Simulation summary

At the GGA-PBE level, GeZrO₄ [Pc] shows a cell volume V of 130.2 Å³ and a number of formula units Z of 2. At the PET-OMAD-S+D3(BJ) (machine-learned potential) level, Na₃InCl₆ [R-3] shows a unit cell volume (hexagonal axes, 30 atoms) of 721.0 Å³.